First-principles data

| compound | space group | system | functional | remark | result |
|---|---|---|---|---|---|
| CrSeI | Pmmn | sheet, 2 layers | r²SCAN+rVV10 | - | energy of cleavage 0.25 J/m² |
| GeSi2As3 | C2/m | - | DFT-HSE06 | - | theoretical 1L band gap 2.36 eV |
| SnNi$_5$Sc$_{12}$ | Immm, No. 71 | - | DFT-r2SCAN | - | Bader partial charge averaged over Sc sites 1.14 e; Bader partial charge averaged over Ni sites -2.24 e; Bader partial charge averaged over Sn sites -2.50 e |
| Au$_2$Pd$_3$Mn | Cmmm, No. 65 | - | DFT-r2SCAN | - | unscreened Drude plasma frequency ħω_p 5.54 eV; minimum Drude plasma frequency over polarization directions 5.27 eV; plasmonic quality factor −ε$_1$/ε$_2$ at 633 nm 0.16; solar absorptance at zero transmittance 38 %; luminous transmittance of a 10 nm thick film 24 %; average interband ε₂ between 800 and 2500 nm 25 |
| BaCa2O3 | P-3m1 | Rb on Ba's site | the study of a defect (r²SCAN, against HSE06's band edges, with one trapped carrier's self-interaction removed) | - | ΔH$_f$ of the defect at E$_F$ = E$_{VBM}$ + E$_g$/2 in its most favorable growth limit -0.86 eV; defect formation energy E$_f$ (most stable site, E$_F$ at mid-gap, growth conditions favoring the defect) -0.86 eV |
| orpiment (As2S3) | P21/c | at 600 K | r²SCAN+rVV10 | - | median speed of heat-carrying phonons along the lowest-κ direction 1.3 km s⁻¹; median lifetime of heat-carrying phonons along the direction of lowest thermal conductivity 8.5 ps |
| interface between Zn (0001) and La$_2$SiO$_5$ (100) | - | - | r²SCAN+rVV10 | this method failed a lab check: a work of adhesion's change between two substrates | work of separation (WoS) 0.76 J/m²; adhesion energy W$_{ad}$ (capped at twice the metal's surface energy) 0.76 J/m²; contact angle 71 ° |
| (001)-oriented ordered InAs$_{0.5}$P$_{0.5}$ surface | P$\bar{4}$m2, No. 115 | a half-occupied layer of In termination above P and, on the other side, a half-occupied layer of In termination above As | r²SCAN+rVV10 | - | γ$_{avg}$ 0.97 J/m²; mean direction-averaged surface stress (tensile positive) 0.3 N/m |
| Ni$_3$Li$_5$N$_3$ | P$\bar{6}$2m, No. 189 | - | DFT-r2SCAN | - | minimum plasma frequency over polarization directions 1.23 eV; principal plasma energy ratio ħω_p,mid/ħω_p,max 0.14; solar absorptivity of a planar surface 54 %; luminous transmittance in daylight (10 nm film) 64 %; plasmonic quality factor −ε$_1$/ε$_2$ at 633 nm 0.23; reflectivity at 633 nm 46 % |
| NiPrGe | Pnma, No. 62 | - | DFT-r2SCAN | - | real part of the dielectric function at 633 nm 4.9; ε″(633 nm) 15 |
| Mg4HgS5 | R3m | - | r²SCAN with HSE06 band edges | - | depth of the n-type pinning level below E$_C$ 0.13 eV |
| Ga$_2$Au$_2$YSr | P$\bar{3}$m1, No. 164 | - | DFT-r2SCAN | - | C$_{abs}$/V of a small sphere in water (400–700 nm) 23 μm²/μm³; C$_{abs}$/V of a small sphere in water (700–1350 nm) 5.3 μm²/μm³ |
| Sc$_4$As$_2$PS | P2/m, No. 10 | - | DFT-r2SCAN | - | Sc 3d electron count per atom (filled states) 1.8; occupied Sc 3d band centre relative to E$_F$ -3.27 eV; As 4s electron count per atom (filled states) 1.6; occupied As 4s band centre relative to E$_F$ -11.32 eV; As 4p electron count per atom (filled states) 4.1; occupied As 4p band centre relative to E$_F$ -3.17 eV |
| HfK$_2$PoO$_6$ | Fm$\bar{3}$m, No. 225 | - | DFT-HSE06 | - | volume per atom 13.6 Å^3/atom |
| ZnCoVTi$_2$Si | Pc, No. 7 | - | DFT-r2SCAN | - | formation energy -0.44 eV atom⁻¹ |
| ordered Cs$_{0.5}$K$_{0.5}$MgAs | P4mm, No. 99 | - | mBEEF | - | theoretical band gap E$_g$ 1.67 eV |